{"compound": "NaCl-type thorium monoarsenide", "method": "r2SCAN+rVV10", "DOS at EF with SOC [per eV per atom]": 0.62}